First-principles data

Calculations on tetragonal Pt-Ni-In compound Pt2NiIn (P4/mmm, No. 123) with r²SCAN yield a Pt 5d partial density of states at the Fermi level per eV per Pt atom of 0.35, a Ni 3d partial density of states at the Fermi level per eV per Ni atom of 0.93, an In 5s partial density of states at the Fermi level per eV per In atom of 0.13 and an In 5p partial density of states at the Fermi level per eV per In atom of 0.14.
Calculations on cubic Rb4Pa3NpS12 (rubidium protactinium neptunium sulfide) (Im-3m, No. 229) with HSE (remark: HSE06's gap comes out well under the semilocal one, so its electrons may have settled in another state) yield a theoretical energy gap for one spin direction of 2.01 eV.
With r²SCAN, we obtain for orthorhombic Ca-Mg-Ga compound Ca3MgGa3 (Cmcm, No. 63) an unscreened Drude plasma frequency ħω_p of 3.29 eV, a lowest principal unscreened plasma frequency of 2.35 eV, a first (lowest) plasmon energy of 11.75 eV, a plasmonic FOM (−Re ε/Im ε) at 633 nm of 0.70, a solar absorptance α_s (opaque) of 35 % and a VLT (10 nm film) of 37 %.
With r²SCAN with HSE06 band edges, we obtain for Al on Sn's site in BaZn3Sn4O12 (Im-3) (in the growth that favours it most) a formation energy with the Fermi level at midgap of 1.78 eV.
Calculations on rhombohedral Na4Cd3PuO8 (sodium cadmium plutonium oxide) (R-3m, No. 166) with r²SCAN yield an absolute local spin moment on Pu including SOC of 1.90 Bohr magnetons and a net spin magnetisation including spin-orbit coupling of 1.79 μB per formula unit.
Calculations on La2Ni4RhSi3 (P-4m2) with r²SCAN yield a formation enthalpy of -0.7 eV/atom.
With GW (G0W0 from r²SCAN), we obtain for tetragonal LiInSe2 (lithium indium selenide) (I41/amd, No. 141) a theoretical largest gap near E_F of 1.181 eV and a theoretical energy gap between occupied and unoccupied states of 1.181 eV. Measurements on LiInSe2 (Pna21) find a band gap of 2.85 eV.
With vdW-DF, we obtain for orthorhombic CsCuF5 (cesium copper fluoride) (Immm, No. 71) a lowest q = 0 optical phonon frequency ν_opt (minus sign if imaginary) of 66.86 1/cm.